MgGa5Al [P4/mmm]
functional: r²SCAN
theoretical band gap: 0.00 eV

double perovskite Ba2CdWO6
functional: AM05
volume: 14.5 Å³/atom